Simulation summary

formula, space group, case, method, isomer shift at Ir nuclei with respect to a metallic Ir absorber [mm/s]
As₄IrLa₂Pd₃, "P4̄m2, No. 115", 193Ir Mössbauer resonance, r2SCAN, -0.90
CrGa₂Ir₄Mg, "P4/mmm, No. 123", 193Ir Mössbauer resonance, r2SCAN, -0.60